Simulation summary

Formula & Space group & Functional & Remark & Result \\
\hline
hexagonal ZnTe & P6$_{3}$mc, no. 186 & PET-OMat-S (machine-learned potential) & - & unit cell volume 118.3 Å³; number of atoms in the cell 4 \\
LiCl & P6$_{3}$mc, no. 186 & r2SCAN+rVV10 & - & unit cell volume (4 atoms) 80.32 Å³ \\
ZrIrSi & Pnma, no. 62 & r²SCAN & - & unit cell volume (Z = 4) 192.4 Å³ \\
MnSbF$_{8}$ & C2, no. 5 & HSE & - & unit cell volume 286.4 Å³; number of formula units Z 2; volume per atom 14.32 Å³ \\
Ta$_{2}$Mo$_{5}$ & C2/m, no. 12 & r²SCAN & - & unit cell volume (14 atoms) 227.0 Å³ \\
Hf$_{2}$Ir$_{3}$In$_{2}$ & R-3m, no. 166 & r²SCAN & - & unit cell volume (hexagonal axes, Z = 3) 395.2 Å³ \\
Sr$_{2}$VWO$_{6}$ & Fm-3m, no. 225 & HSE & not the ground state; doubtful & unit cell volume (Z = 4) 499.5 Å³ \\
NbPd$_{8}$Cu$_{2}$ & C2/m, no. 12 & r²SCAN & - & unit cell volume (Z = 2) 319.7 Å³ \\
SnGe$_{3}$Se$_{4}$ & Pm, no. 6 & r2SCAN+rVV10 & - & unit cell volume 196.3 Å³; number of atoms in the cell 8 \\
Li$_{2}$V$_{5}$Os & P-4m2, no. 115 & r²SCAN & - & unit cell volume 104.8 Å³; number of atoms in the cell 8 \\
β1-Ni$_{3}$Si & - & GGA-PBEsol & - & unit cell volume (Z = 1) 41.64 Å³ \\
AgAuI$_{2}$ & P6$_{3}$/mmc, no. 194 & r²SCAN & - & unit cell volume 290.1 Å³; number of formula units Z 2 \\
Ca$_{4}$NAsTe & Cmcm, no. 63 & GGA-PBEsol & - & unit cell volume 670.6 Å³; number of atoms in the cell 28 \\
HfSn2PtSe8 & C2/m & MACE-MPA-0 (machine-learned potential) & - & unit cell volume 645.7 Å³; number of atoms in the cell 24 \\
CaYPd8B2 & P6/mmm & r²SCAN & - & unit cell volume (12 atoms) 190.6 Å³ \\
Sc$_{2}$TeSe & P4/mmm, no. 123 & r2SCAN-L & - & unit cell volume 92.06 Å³; number of atoms in the cell 4; volume per atom 23.01 Å³ \\
Ni2In2O5 & P-1 & r2SCAN+U & - & unit cell volume 615.1 Å³; number of atoms in the cell 54; volume per atom 11.39 Å³ \\
AlIn2GaO6 & P-6m2 & vdW-DF3-opt1 & - & unit cell volume 113.0 Å³; number of atoms in the cell 10 \\
Hf$_{6}$Fe$_{5}$Ni & Immm, no. 71 & r²SCAN & - & unit cell volume 373.7 Å³; number of atoms in the cell 24 \\
Ge$_{8}$SiC & Imm2, no. 44 & GGA-PBE & - & unit cell volume 417.8 Å³; number of atoms in the cell 20; volume per atom 20.89 Å³ \\
LiCO2 & P21/c & PET-OMat-S+D3(BJ) (machine-learned potential) & - & unit cell volume (Z = 4) 149.3 Å³ \\
RhPt2CuNi4 & I4/mmm & MACE-MPA-0 (machine-learned potential) & - & unit cell volume 204.8 Å³; number of atoms in the cell 16 \\
LaInGe & P6$_{3}$/mmc, no. 194 & r²SCAN & - & unit cell volume (Z = 2) 158.2 Å³ \\
marcasite-type OsSb$_{2}$ & - & r²SCAN & - & unit cell volume 130.1 Å³; number of atoms in the cell 6 \\
4H-SnS$_{2}$ & P6$_{3}$mc, no. 186 & PBE+D3(BJ) & - & unit cell volume (Z = 2) 135.5 Å³ \\
VK$_2$RbF$_5$ & Immm, no. 71 & r2SCAN+U & - & unit cell volume (18 atoms) 310.7 Å³; volume per atom 17.26 Å³ \\
CdIn$_{2}$As$_{2}$Te & P3m1, no. 156 & r2SCAN+rVV10 & - & unit cell volume 180.6 Å³; number of atoms in the cell 6; volume per atom 30.10 Å³ \\
Mo$_{8}$CP$_{3}$ & P422, no. 89 & GGA-PBEsol & - & unit cell volume 159.3 Å³; number of formula units Z 1; volume per atom 13.27 Å³ \\
BaPb3Te4 & Cmmm & r2SCAN+rVV10 & - & unit cell volume 583.4 Å³; number of atoms in the cell 16 \\
Ba$_{3}$Cd$_{2}$Sb$_{4}$ & C2/m, no. 12 & SCAN+rVV10 & - & unit cell volume 623.1 Å³; number of formula units Z 2 \\
Ti$_{4}$C$_{2}$O & C2/m, no. 12 & r²SCAN & - & unit cell volume (14 atoms) 158.5 Å³; volume per atom 11.32 Å³ \\
Cr$_{2}$F$_{5}$ & C2/c, no. 15 & r²SCAN & - & unit cell volume (Z = 4) 356.4 Å³ \\